{"formula": "Mg₄As₂S", "sg": "P4/mmm", "xc": "PBE", "cell volume V [Å³]": 155.5, "number of formula units Z": 1}
{"formula": "MgLa6In", "sg": "P1", "xc": "PW91", "cell volume V [Å³]": 271.4, "number of formula units Z": 1, "volume per atom [Å³]": 33.92}
{"formula": "La₃Pd₂PtSn₃", "sg": "P-62m", "xc": "r2SCAN", "cell volume V [Å³]": 215.9, "number of formula units Z": 1}
{"formula": "In5AlAs3P3", "sg": "P3m1", "xc": "r²SCAN+rVV10", "cell volume V (Z = 1) [Å³]": 310.2}
{"formula": "Sn2PtS4Se2", "sg": "P3m1", "xc": "PET-OMat-S+D3(BJ) (machine-learned potential)", "cell volume V (Z = 1) [Å³]": 194.2, "volume per atom [Å³]": 21.58}
{"formula": "InPb₂", "sg": "I4/mmm", "xc": "PBEsol", "cell volume V [Å³]": 172.4, "number of atoms in the cell": 6}
{"formula": "AgSnSiSe₄", "sg": "C2", "xc": "HSE06", "cell volume V [Å³]": 413.9, "number of formula units Z": 2, "volume per atom [Å³]": 29.56}
{"formula": "MgCd2S3", "sg": "P63mc", "xc": "r2SCAN", "cell volume V (Z = 2) [Å³]": 294.0}
{"formula": "K₃GaH₂F₄", "sg": "C2/m", "xc": "r2SCAN", "cell volume V [Å³]": 315.9, "number of formula units Z": 2, "volume per atom [Å³]": 15.80}
{"formula": "La₄Y₂O₉", "sg": "P-3m1", "xc": "MACE-MPA-0 (machine-learned potential)", "cell volume V [Å³]": 234.7, "number of formula units Z": 1}
{"formula": "CaYCu3", "sg": "Cmcm", "xc": "r2SCAN", "cell volume V (Z = 4) [Å³]": 409.6}
{"formula": "MoCu₃", "sg": "Pm-3m", "xc": "AM05", "remark": "not the ground state", "cell volume V (Z = 1) [Å³]": 50.82}